Ba₄AsSe₂F (space group No. 10) / HSE06 hybrid DFT / lowest Γ-point phonon frequency excluding acoustic modes (imaginary reported as negative): -79.55 cm^-1
Al₄PAsSb₂ (space group No. 160), under +1.2% shear between [11̄00] and [112̄0] / DFT (PBEsol) / lowest Γ-point phonon frequency excluding acoustic modes (imaginary reported as negative): 41.32 cm^-1